DFT results

DFT-r2SCAN predicts that the (100) surface of Co2Pt in C2/m (ending in half a plane of Co over CoPt) has a work function of 4.53 eV. HSE03 gives a neutral hafnium vacancy (VHf) in hafnium ruthenium silicide Hf$_{4}$Ru$_{7}$Si$_{6}$ in Im$\bar{3}$m, #229 (34-atom cell) a density of electronic states g(E) within roughly 0.4 eV on either side of the Fermi level of 0.473 states/eV per atom. DFT-HSE06 gives BaSrBr$_{2}$F$_{2}$ in P4mm, #99 a calculated VBM–CBM gap of 6.09 eV. r2SCAN+U+rVV10 gives the thallium tin vanadium chloride TlSn$_{2}$VCl$_{8}$ in P$\bar{1}$, #2 an effective mass of electrons of 6.80 m_e. DFT-HSE06 gives Cu2CdVS2Se2 in Fmm2 (on the lattice of Cu2CdSnS2Se2) a highest spin moment of any atom of 1.182 μB. DFT-r2SCAN gives PaIrPO in P4/nmm, #129 a V/N of 14.9 A^3/atom. DFT-PBEsol predicts that ordered Ba$_{0.5}$Sr$_{0.5}$Zn in P4/mmm, #123 (remark: without LO-TO splitting) has a highest-frequency Γ mode without LO–TO splitting of 115 1/cm. DFT-PBEsol gives S substituting for N (site 5 of 6) in Sc2GaAl3N6 in P3m1 (1 in 24) a substitution energy of 2.49 eV.